Simulation summary

With HSE06 + spin-orbit coupling, we obtain for LaZnPO (space group P4/nmm) an intrinsic Seebeck coefficient at 900 K with DOS scattering of -754 uV/K.
Calculations on rutile PtO2 (space group P42/mnm) with HSE06 + spin-orbit coupling yield an intrinsic Seebeck coefficient at 600 K with DOS scattering of -636 uV/K and an intrinsic Seebeck coefficient at 900 K with DOS scattering of -438 uV/K.
Calculations on CuN3 (space group I41/amd) with r2SCAN + spin-orbit coupling (remark: The undoped crystal's own electrons and holes change the coefficient by 10 μV/K or more up to 10¹⁸ per cm³ at 900 K, and the second set's often at heavier doping and lower temperature too. Those values hang on the gap, and on giving electrons and holes the same relaxation time. r2SCAN usually makes a gap too narrow. HSE06 gives these bands a gap of 2.03 eV) yield an intrinsic Seebeck coefficient at 600 K with DOS scattering of -450 uV/K and an intrinsic Seebeck coefficient at 900 K with DOS scattering of -195 uV/K.
Calculations on Cs2PSe5 (space group P-1) with r2SCAN + spin-orbit coupling yield an intrinsic Seebeck coefficient at 900 K with DOS scattering of -781 uV/K.
With HSE06 + spin-orbit coupling, we obtain for SrCdGe (space group Pnma) an intrinsic Seebeck coefficient at room temperature with DOS scattering of 27 uV/K, an intrinsic Seebeck coefficient at 600 K with DOS scattering of 21 uV/K and an intrinsic Seebeck coefficient at 900 K with DOS scattering of 21 uV/K.
With HSE06 + spin-orbit coupling, we obtain for In2GaAlTe4 (indium gallium aluminum telluride) (space group C2) an intrinsic Seebeck coefficient at 600 K with DOS scattering of -201 uV/K and an intrinsic Seebeck coefficient at 900 K with DOS scattering of -138 uV/K.
Calculations on SrPt4P6 (space group C2/c) with HSE06 + spin-orbit coupling yield an intrinsic Seebeck coefficient at 600 K with DOS scattering of -617 uV/K and an intrinsic Seebeck coefficient at 900 K with DOS scattering of -424 uV/K.
With r2SCAN + spin-orbit coupling, we obtain for BaGaSnH (barium gallium tin hydride) (space group P3m1) (remark: The undoped crystal's own electrons and holes change the coefficient by 10 μV/K or more up to 10¹⁸ per cm³ at 600 K and up to 10¹⁹ at 900 K, and the second set's often at heavier doping and lower temperature too. Those values hang on the gap, and on giving electrons and holes the same relaxation time. r2SCAN usually makes a gap too narrow. HSE06 gives these bands a gap of 0.69 eV) an intrinsic Seebeck coefficient at room temperature with DOS scattering of -551 uV/K, an intrinsic Seebeck coefficient at 600 K with DOS scattering of -297 uV/K and an intrinsic Seebeck coefficient at 900 K with DOS scattering of -178 uV/K.